DFT results

According to r2SCAN with HSE06 band edges, a HfGa₂ contact to AlN (0001̄) (remark: this method failed its lab check) has an n-type Schottky barrier of 2.44 eV and a p-type Schottky barrier of 3.17 eV.
According to r2SCAN with hybrid band edges, amorphous Ga0.5Si0.5O1.5N0.17 on Si (remark: a learned potential made the glass; this method failed its lab check) has a CBO (Ga₀.₅Si₀.₅O₁.₅N₀.₁₇ relative to Si) of 0.881 eV and a VBO (Si relative to Ga₀.₅Si₀.₅O₁.₅N₀.₁₇) of 4.36 eV.